With r²SCAN+rVV10, we obtain for Fe₄B₃ (C2/c, monoclinic) a total spin moment of 7.96 μB per formula unit.
With r²SCAN, we obtain for Pt₂Ni₅Fe₂ (C2/m, monoclinic) a total spin moment of 10.56 μB per formula unit.
With r²SCAN, we obtain for Mg2Ti3N2 (R-3m) a total spin moment of 0.00 μB per formula unit.
Calculations on MoRbI₆ (P2₁/m, monoclinic) with r²SCAN+rVV10 yield a total spin moment of 0.00 μB per formula unit.
Calculations on Ni5AuIn2 (I4/mmm) with r²SCAN (remark: another spin order may be lower) yield a total spin moment of 0.89 μB per formula unit.
Calculations on Mn₄Rb₇F₁₈ (R3m, rhombohedral) with r²SCAN+U yield a total spin moment of 7.00 μB per formula unit.
With r²SCAN, we obtain for ZnAlIO6 (P-31c) a total spin moment of 0.00 μB per formula unit.
With r²SCAN+U, we obtain for Ni₂La₂O₅ (P4/mmm, tetragonal) a total spin moment of 0.00 μB per formula unit.